CaAl2As2O7 (R32, No. 155), at 300 kelvin
functional: DFT-r2SCAN
lattice thermal conductivity: 5.7 W/(m K)
isotopically pure lattice thermal conductivity: 5.7 W/(m K)
lattice thermal conductivity in 100 nm grains: 4.2 W/(m K)
lattice thermal diffusivity: 2.8 mm²/s
isochoric heat capacity: 2.06 MJ/(m³ K)
heat capacity weighted anharmonic linewidth percent of frequency: 1.7

HfAsSe (Immm)
functional: DFT-r2SCAN
mean interband ε2 from 800 to 2500 nm: 12

La8RhGe5 (I-4, No. 82)
functional: DFT-r2SCAN
volume: 29.1 Å³ per atom

CaPt4In (F-43m)
functional: DFT-r2SCAN
volume: 18.2 Å³ per atom

MnB2GeO6 (R-3, No. 148), FM spin arrangement
functional: DFT-r2SCAN
electron effective mass: 0.64 electron masses

Ti2NbRh3 (P4/mmm, No. 123)
functional: DFT-r2SCAN
colour CIELAB (L*): 78
colour CIELAB (a*): 3
colour CIELAB (b*): 3
colour CIELAB (C*): 4

BeHg2Zn2Te5 (R3m, No. 160)
functional: DFT-PBEsol
remark: without LO-TO splitting
highest zone-center phonon: 468 cm⁻¹

CdGaSbSe (R3m, No. 160)
functional: evGW@r²SCAN
computed smallest direct gap: 1.128 eV